{"compound": "C₁₄H₁₀ClN₃S", "space_group": "P-1", "method": "r²SCAN+rVV10", "volume of the conventional unit cell (58 atoms) [Å³]": 653.7}
{"compound": "Cd2Mg3S3Se2", "space_group": "R3m", "method": "PBEsol", "unit cell volume (hexagonal axes, 30 atoms) [Å³]": 743.5}
{"compound": "Sc₄BiTe₂S", "space_group": "Pmmm", "method": "r2SCAN", "cell volume V (Z = 1) [Å³]": 191.9}
{"compound": "Sr₂LaTaO₆", "space_group": "R-3", "method": "r²SCAN+rVV10", "volume of the unit cell (hexagonal axes, 30 atoms) [Å³]": 452.9}
{"compound": "Sn2Ge3", "space_group": "R3m", "method": "r2SCAN", "unit cell volume (hexagonal axes) [Å³]": 828.6, "number of formula units Z": 6}
{"compound": "NaCaZn₂Ge₂", "space_group": "P-3m1", "method": "r2SCAN", "conventional cell volume [Å³]": 122.6, "number of formula units Z": 1}
{"compound": "UFeSn", "space_group": "P-62m", "method": "r2SCAN", "remark": "doubtful", "cell volume V (9 atoms) [Å³]": 181.3}
{"compound": "Cs₅CuBi₂", "space_group": "R-3m", "method": "MACE-MPA-0 (machine-learned potential)", "conventional cell volume (hexagonal axes, Z = 3) [Å³]": 1165}
{"compound": "PtAgCu5Al", "space_group": "R3m", "method": "PBEsol", "conventional cell volume (hexagonal axes) [Å³]": 308.8, "number of atoms in the cell": 24}
{"compound": "YbRhIn₄", "space_group": "Pmma", "method": "r2SCAN", "volume of the unit cell [Å³]": 271.8, "number of formula units Z": 2}
{"compound": "Nb₃CoSb", "space_group": "P2₁/m", "method": "r²SCAN+rVV10", "volume of the unit cell [Å³]": 176.5, "number of atoms in the cell": 10}
{"compound": "Na₂SnRuO₆", "space_group": "P2₁/c", "method": "r2SCAN", "volume of the unit cell (20 atoms) [Å³]": 225.2, "volume per atom [Å³]": 11.26}
{"compound": "V₃WCr", "space_group": "C2/m", "method": "PET-OMat-S (machine-learned potential)", "cell volume V [Å³]": 271.4, "number of atoms in the cell": 20}
{"compound": "TaW3Co6", "space_group": "P1", "method": "PET-OMat-S (machine-learned potential)", "unit cell volume [Å³]": 128.2, "number of formula units Z": 1, "volume per atom [Å³]": 12.82}
{"compound": "Ir₅CuGa₆", "space_group": "P2/m", "method": "r2SCAN", "unit cell volume (Z = 1) [Å³]": 167.0}
{"compound": "CsCoF₃", "space_group": "P6₃/mmc", "method": "r²SCAN+U", "conventional cell volume (10 atoms) [Å³]": 180.8, "volume per atom [Å³]": 18.08}